GGA-PBEsol run on Ga4AlAsN6 in R3 finished: volume of the conventional unit cell (hexagonal axes) = 423.6 Å³, number of formula units Z = 3, volume per atom = 11.77 Å³
r²SCAN run on YScIr in Pnma finished: volume of the unit cell = 263.6 Å³, number of formula units Z = 4, volume per atom = 21.97 Å³
CHGNet 0.3.0 (machine-learned potential) run on PbZrO3 in Amm2, No. 38 finished: cell volume (Z = 2) = 153.1 Å³
PET-OMAD-S (machine-learned potential) run on PbSi3O8 in P2/m, No. 10 finished: unit cell volume = 111.1 Å³, number of atoms in the cell = 12
vdW-DF-cx run on SbSeI in Pnma, No. 62 finished: volume of the conventional unit cell (Z = 4) = 369.2 Å³
r²SCAN run on Sn6STe5 in P-3m1, No. 164 finished: cell volume V (Z = 1) = 370.9 Å³, volume per atom = 30.91 Å³
r²SCAN run on KLiB2O3F2 in R32, No. 155 finished: conventional cell volume (hexagonal axes, 27 atoms) = 295.6 Å³, volume per atom = 10.95 Å³
r²SCANh run on Li8CaMg7P8 in F-43m, No. 216 finished: cell volume (96 atoms) = 1773 Å³
r²SCAN run on YAcO2Cl2 in Imma, No. 74 finished: unit cell volume (24 atoms) = 473.0 Å³
r²SCAN run on Cu3Rh2Pt in P3m1, No. 156 finished: unit-cell volume (Z = 1) = 78.53 Å³
r²SCAN run on ThMg16Al12 in I-43m finished: unit cell volume (Z = 2) = 1164 Å³
r²SCAN run on Ag2Al2STe3 in P1, No. 1 finished: conventional cell volume = 224.2 Å³, number of formula units Z = 1, volume per atom = 28.03 Å³
r²SCAN run on RbTi2W3N6 in P-6m2, No. 187 finished: unit cell volume (12 atoms) = 130.4 Å³
GGA-PBE run on Sc3CoBC3 in Cm, No. 8 finished: cell volume V = 185.0 Å³, number of formula units Z = 2, volume per atom = 11.56 Å³
r²SCAN+U run on MgO in F-43m finished: unit cell volume = 95.12 Å³, number of atoms in the cell = 8, volume per atom = 11.89 Å³
rSCAN run on PbAlO3 in Pm-3m finished: volume of the conventional unit cell (5 atoms) = 52.68 Å³, volume per atom = 10.54 Å³